Calculated properties

crystal & theory & TD-DFT reflectivity R at λ = 58.4 nm [%] & TD-DFT reflectivity R at λ = 30.4 nm [%] & 1/α at 58.4 nm (TDDFT) [nm] & 1/α at 30.4 nm (TDDFT) [nm] \\
\hline
rutile OsO2 & r2SCAN meta-GGA & 11.2 & 1.64 & 6.9 & 13.5 \\